Q: What does r²SCAN give for orthorhombic HfTi₂N₃ (No. 71)?
A: The ħω_p (intraband, unscreened) is 6.98 eV, the minimum Drude plasma frequency over polarization directions is 6.13 eV, the energy of the lowest plasmon mode is 2.78 eV, the width of the transparency window above the plasmon is 0.00 eV, the plasmonic quality factor −ε1/ε2 at 633 nm is 3.5 and the solar absorptance of an opaque sample is 24 %.

Q: What does r²SCAN give for monoclinic Ba₂Ag₃In (No. 8)?
A: The ħω_p (intraband, unscreened) is 2.39 eV, the minimum Drude plasma frequency over polarization directions is 1.90 eV, the energy of the lowest plasmon mode is 7.94 eV, the plasmonic quality factor −ε1/ε2 at 633 nm is 0.46, the solar absorptance of an opaque sample is 40 % and the visible light transmittance of a 10 nm film is 35 %.

Task: estimate the r²SCAN result for Ba2Zn3Al (Cm).
Answer: ħω_p (intraband, unscreened) 3.13 eV, minimum Drude plasma frequency over polarization directions 2.44 eV, energy of the lowest plasmon mode 9.88 eV, plasmonic quality factor −ε1/ε2 at 633 nm 0.20, solar absorptance of an opaque sample 43 % and visible light transmittance of a 10 nm film 34 %

Q: What does r²SCAN give for Ca2Mg3In2 (C2/m)?
A: The ħω_p (intraband, unscreened) is 4.23 eV, the minimum Drude plasma frequency over polarization directions is 2.64 eV, the energy of the lowest plasmon mode is 10.72 eV, the plasmonic quality factor −ε1/ε2 at 633 nm is 0.63, the solar absorptance of an opaque sample is 33 % and the visible light transmittance of a 10 nm film is 28 %.